Calculated properties

DFT (r2SCAN) predicts that GaAlBP3 (space group Imm2) has a frequency of the lowest Γ-point optical mode (negative values denote imaginary frequencies) of 118.0 cm-1. HSE03 gives Gd2B (space group R-3m, No. 166) a frequency of the lowest Γ-point optical mode (negative values denote imaginary frequencies) of 94.06 cm-1. MACE-MPA-0 (machine-learned potential) predicts that ordered K1.5Rb0.5InSb (space group Pm, No. 6) has a frequency of the lowest Γ-point optical mode (negative values denote imaginary frequencies) of 39.19 cm-1. MACE-MPA-0+D3(BJ) (machine-learned potential) predicts that SrRuTeO6 (space group P312, No. 149) (uniaxial strain ∥ [0001]: -0.8%) has a frequency of the lowest Γ-point optical mode (negative values denote imaginary frequencies) of 122.7 cm-1.